Computed values

| Compound | Space group | Functional | Remark | Result |
|---|---|---|---|---|
| Sn7Si5 (tin silicide) | Pm, monoclinic | SCAN | - | volume of the unit cell 334.4 Å³; number of atoms in the cell 12 |
| PtV2Se6 (platinum vanadium selenide) | C2/m, monoclinic | r²SCAN+rVV10 | - | volume of the unit cell (Z = 2) 365.2 Å³; volume per atom 20.29 Å³ |
| Sr2NiN2 (strontium nickel nitride) | I4/mmm, tetragonal | r2SCAN | - | volume of the unit cell 181.5 Å³; number of atoms in the cell 10 |
| Mg4CdZnO6 (magnesium cadmium zinc oxide) | P2/m, monoclinic | PBEsol | - | volume of the unit cell 120.6 Å³; number of formula units Z 1 |
| Ga2NAs | P3m1, trigonal | rSCAN | doubtful: the cell isn't fully relaxed | volume of the unit cell (Z = 2) 133.4 Å³; volume per atom 16.68 Å³ |
| V-Ni compound VNi5 | Cmmm, orthorhombic | HSE06 | - | volume of the unit cell 128.1 Å³; number of atoms in the cell 12; volume per atom 10.67 Å³ |
| CdHgSTe | P3m1, trigonal | PET-OMat-S (machine-learned potential) | - | volume of the unit cell 126.2 Å³; number of formula units Z 1 |
| K3Rb3H4Br2 | C2 | BLYP+D3 | - | volume of the unit cell 774.2 Å³; number of formula units Z 2 |